We ran r²SCAN+SOC on CrMn2Rh (P4/mmm, tetragonal) and found that its net spin magnetization is 0.97 T.